With r2SCAN meta-GGA, we obtain for Na2ZnSiO4 in C222_1 a formation enthalpy of -2.34 eV atom⁻¹.
With r2SCAN meta-GGA, we obtain for ZnBe3O4 in I-42m a formation enthalpy of -2.56 eV atom⁻¹.